Calculated properties

At the r2SCAN+rVV10 level, indium selenide iodide in P3m1 shows a volume of the conventional unit cell (Z = 1) of 93.18 Å³ and a volume per atom of 31.06 Å³.
According to DFT (LDA), intermetallic HfMnCoPt in Pmmm has a volume of the conventional unit cell of 55.16 Å³ and a number of formula units Z of 1.
According to DFT (r2SCAN), Sb in Im-3m has a volume of the conventional unit cell (2 atoms) of 53.81 Å³.
According to DFT (LDA), A15 V3As in Pm-3n has a volume of the conventional unit cell (8 atoms) of 99.74 Å³.
At the r2SCAN+U level, F2 Fe1 O8 P2 V1 in P-1 shows a volume of the conventional unit cell (14 atoms) of 162.7 Å³.
At the DFT (r2SCAN) level, intermetallic CsAu4Sn2 in Fmm2 shows a volume of the conventional unit cell of 761.3 Å³ and a number of formula units Z of 4.
According to PET-MAD-S 1.6 (machine-learned potential), LiMoOsGa in F-43m has a volume of the conventional unit cell (Z = 4) of 221.4 Å³.
According to DFT-PBEsol, Ge1 Ni1 Pd1 Si1 in Pm has a volume of the conventional unit cell of 111.3 Å³ and a number of formula units Z of 2.
According to DFT-PBE, intermetallic LaIr3 in Pm-3m has a volume of the conventional unit cell of 71.60 Å³ and a number of atoms in the cell of 4.
At the rVV10 level, tin vanadium sulfide (SnVS4) in P2/m shows a volume of the conventional unit cell of 125.3 Å³ and a number of formula units Z of 1.
At the DFT (r2SCAN) level, intermetallic Rh3Sn2 in P-3m1 shows a volume of the conventional unit cell of 89.20 Å³ and a number of atoms in the cell of 5.
At the r2SCAN+rVV10 level, lead aluminum telluride (PbAl2Te4) in I422 shows a volume of the conventional unit cell of 448.3 Å³ and a number of formula units Z of 2.
According to DFT-PBEsol, intermetallic CaMg2 in P63/mmc has a volume of the conventional unit cell of 331.3 Å³ and a number of atoms in the cell of 12.
At the PET-OMat-S (machine-learned potential) level, intermetallic LaAg2Pb2 in I4/mmm shows a volume of the conventional unit cell (10 atoms) of 272.2 Å³.
At the DFT (r2SCAN) level, thallium lead osmium oxide (Tl2PbOsO6) in R-3 shows a volume of the conventional unit cell (hexagonal axes) of 462.3 Å³ and a number of formula units Z of 3.
At the DFT (r2SCAN) level, LaGdZn6Si3 in P-6 shows a volume of the conventional unit cell (11 atoms) of 197.6 Å³ and a volume per atom of 17.96 Å³.
According to DFT (r2SCAN), magnesium cadmium neptunium oxide (MgCd2NpO6) in P21/c has a volume of the conventional unit cell (20 atoms) of 246.2 Å³.
At the PET-OMAD-S (machine-learned potential) level, Mg3BeN2O in P4/mmm shows a volume of the conventional unit cell of 71.94 Å³ and a number of formula units Z of 1.
At the r2SCANh level, CrKr2F10 in R-3m shows a volume of the conventional unit cell (hexagonal axes) of 727.3 Å³ and a number of atoms in the cell of 39.
At the DFT-PBEsol level, sodium tin iodide (Na2SnI4) in Cmmm shows a volume of the conventional unit cell of 520.8 Å³ and a number of formula units Z of 2.
At the r2SCAN+rVV10 level, barium niobium oxide (Ba2Nb4O7) in I4/mmm shows a volume of the conventional unit cell (26 atoms) of 373.9 Å³.
At the DFT (r2SCAN) level, intermetallic V5Mo2 in I4/mmm shows a volume of the conventional unit cell (14 atoms) of 194.1 Å³.
According to DFT-PBE, Cu2CoSnS4 in I-42m has a volume of the conventional unit cell (16 atoms) of 314.6 Å³.
According to r2SCAN+rVV10, Au2 F8 Si1 in P-1 has a volume of the conventional unit cell (Z = 1) of 143.1 Å³.